trigonal Ge2Sb2Te5(0001)/trigonal Se(10-10) interface | r2SCAN+rVV10 | interfacial work of separation: 0.24 J/m² | d_min (film–substrate): 3.44 angstrom | interfacial dipole: -0.08 eV
Na2LiScBr6 (R3, #146) | r2SCAN+rVV10 | formation energy per atom: -1.8 eV atom⁻¹
RbAg2TaS4 (Ama2, #40) | r2SCAN+rVV10 | Vzz(Rb): -2.49 ×10²¹ V/m² | EFG asymmetry parameter η at the Rb site: 0.45 | absolute value of eQV_zz/h at the rubidium nucleus: 8.03 MHz | highest NQR transition frequency for Rb: 4.15 MHz | Vzz(Ta): -4.13 ×10²¹ V/m² | EFG asymmetry parameter η at the Ta site: 0.29
Ti3ZnN (P63/mmc), (10-10) surface, 9.8 Å film | HSE06 | density of states N(E) averaged over approximately EF ± 0.2 eV: 0.480 states/eV per atom
Mg0.64Si0.36O1.36 glass | r²SCAN (remark: a learned potential made the glass) | energy of formation per atom: -2.923 eV atom⁻¹
Ca2(PO4)Cl (Pbcm, #57) | r²SCAN | specific heat at constant volume at 298 K: 0.695 J/g·K
TiGeO4 (I-4m2, #119), (110) plane strained biaxially by -3.6% | PBEsol | mean atomic volume: 11 A^3/atom
Cu2HgSiTe3S (Cm, #8) | r2SCAN+rVV10 | electron mass parallel to the b-axis: 0.13 m₀ | electron effective mass me* along the a direction: 0.16 m₀ | electron effective mass perpendicular to the ab plane: 0.36 m₀